Computed values

Calculations on C$_{5}$H$_{6}$AgNO$_{3}$ (P2$_{1}$, #4) with r2SCAN+rVV10 yield a cell volume of 599.7 Å³ and a number of atoms in the cell of 64.
Calculations on Cr$_{2}$ZrTe$_{4}$ (Cm, #8) with r2SCAN+rVV10 yield a cell volume (14 atoms) of 366.1 Å³.
Calculations on ordered Ba$_{0.5}$Ca$_{0.5}$FBr (R3m, #160) with PBE+D3 yield a cell volume (hexagonal axes, 18 atoms) of 460.4 Å³.
Calculations on Au$_{3}$Zn (I4/mmm, #139) with vdW-DF-C09 yield a cell volume of 130.1 Å³ and a number of atoms in the cell of 8.
Calculations on Cs$_{2}$Tl$_{3}$I$_{2}$Br$_{3}$ (C2/m, #12) with hybrid DFT (HSE06) yield a cell volume (Z = 2) of 930.3 Å³.
Calculations on AgIn (Pmma, #51) with DFT (r2SCAN) yield a cell volume of 81.56 Å³ and a number of formula units Z of 2.
Calculations on MnFe$_{2}$Si (Pm$\bar{3}$m, #221) with DFT-PBEsol (remark: not the ground state) yield a cell volume (16 atoms) of 168.5 Å³ and a volume per atom of 10.53 Å³.
Calculations on Cu (Fm-3m) with vdW-DF-cx yield a cell volume of 45.92 Å³ and a number of atoms in the cell of 4.
Calculations on Sr$_{2}$Hg$_{2}$FeO$_{5}$ (R$\bar{3}$m, #166) with r2SCAN+U yield a cell volume (hexagonal axes, Z = 6) of 1090 Å³.
With PET-OMat-S+D3(BJ) (machine-learned potential), we obtain for AlB$_{7}$N$_{8}$ (Cmm2, #35) a cell volume of 286.6 Å³ and a number of atoms in the cell of 32.
With DFT (LDA), we obtain for C$_{18}$Br$_{6}$ (Fdd2, #43) a cell volume of 3454 Å³ and a number of formula units Z of 8.
Calculations on V$_{3}$Nb$_{3}$Pt$_{2}$ (Pmm2, #25) with DFT-PBEsol yield a cell volume of 122.2 Å³, a number of atoms in the cell of 8 and a volume per atom of 15.27 Å³.